With optB86b-vdW, for its lowest face, we obtain for YSbTe4 in P4/nmm a surface energy of 0.32 J/m² and a work function of 4.39 eV.